Computed values

B20 GaPt; PBEsol + SOC; bulk resistivity at room temperature: 34.0 μΩ cm
orthorhombic NiSbSe (Pmn2₁); DFT-PBEsol; bulk resistivity at room temperature: 22.4 μΩ cm